| crystal | symmetry | theory | R(450 nm) [%] | R(550 nm) [%] | R(633 nm) [%] | R(650 nm) [%] |
|---|---|---|---|---|---|---|
| YScNi₂ intermetallic | Fm-3m, no. 225 | r²SCAN | 39 | 40 | 42 | 44 |
| barium yttrium selenide Ba₂YSe₃ | C2/m, no. 12 | r2SCAN+rVV10 | 14 | 10 | 5 | 4 |
| La₈CoNi₂Ir intermetallic | P2/m, no. 10 | r²SCAN | 48 | 50 | 53 | 53 |
| SrMg₂Ag₄Zn intermetallic | R-3m, no. 166 | r²SCAN | 72 | 64 | 79 | 80 |
| La₂Zn₃InGa₄ intermetallic | P-4m2, no. 115 | r²SCAN | 59 | 58 | 58 | 57 |
| barium bismuth scandium oxide Ba₃Bi₂ScO₉ | P-3m1, no. 164 | r²SCAN | 16 | 18 | 14 | 14 |
| scandium nickel ruthenium carbide ScNiRu₂C | P4/mmm, no. 123 | r²SCAN | 50 | 50 | 52 | 53 |
| magnesium rhodium indium silicide Mg₂Rh₅InSi₂ | P4/mbm, no. 127 | r²SCAN | 50 | 55 | 57 | 57 |